Calculated properties

CGe3Sn2 (No. 44) by DFT (LDA) → volume 20.9 Å³/atom
AsBiSr2Zn (No. 36) by r2SCAN with spin–orbit coupling → spin-splitting energy ΔE (VB) 98 meV, α (VB spin splitting) 2.6 eV Å, CB spin splitting 5 meV
MgPd8Te2 (No. 12) by DFT (r2SCAN) → 46 component of the elastic stiffness tensor in Voigt notation -7.0 GPa
O8TeZr3 (No. 14) by DFT (r2SCAN) → K_0 85 GPa